DFT results

rhombohedral Sb2Te3 (R-3m)
functional: rVV10
unit-cell volume (hexagonal axes): 512.0 Å³
number of atoms in the cell: 15

MgNb2Ni3 (P4/mmm)
functional: mBEEF
unit-cell volume (Z = 1): 82.07 Å³

Ba2Ag2HfS5 (C2/m)
functional: DFT-PBEsol
unit-cell volume (20 atoms): 457.6 Å³

tetragonal CsPb2Br5 (I4/mcm)
functional: DFT-PBE
unit-cell volume (Z = 4): 1190 Å³

chalcopyrite CuGaS2
functional: DFT-r2SCAN
unit-cell volume (Z = 4): 297.5 Å³

CrBiMoSb3 (Pm, monoclinic)
functional: DFT-PBEsol
unit-cell volume: 138.5 Å³
number of formula units Z: 1

Re2MoO9 (P4/mmm)
functional: RPBE
unit-cell volume: 165.1 Å³
number of formula units Z: 1

Ca5La4Pd6 (R3, rhombohedral)
functional: DFT-r2SCAN
unit-cell volume (hexagonal axes): 1220 Å³
number of formula units Z: 3

CuAu-type Ga0.5In0.5P
functional: MACE-MPA-0 (machine-learned potential)
unit-cell volume (4 atoms): 95.10 Å³

Al3As2Sb (Pmn21, orthorhombic)
functional: PET-OMAD-S+D3(BJ) (machine-learned potential)
unit-cell volume (Z = 2): 288.7 Å³

scheelite-type LiScF4
functional: DFT-r2SCAN
unit-cell volume (24 atoms): 248.3 Å³

HgCd2Zn3Te6 (P3m1)
functional: DFT-r2SCAN
unit-cell volume (12 atoms): 382.4 Å³